Simulation summary

[DFT (r2SCAN)] Zn2Ag3Cu3 [Amm2, orthorhombic]: unscreened plasma energy of the conduction electrons = 7.94 eV, lowest bare plasma energy over all polarisations = 7.31 eV, −ε_1/ε_2 at 633 nm = 3.4, solar absorptance α_s (opaque) = 16 %, T_vis of a 10 nm film = 43 %, width of the energy range where the principal components of Re ε differ in sign = 0.00 eV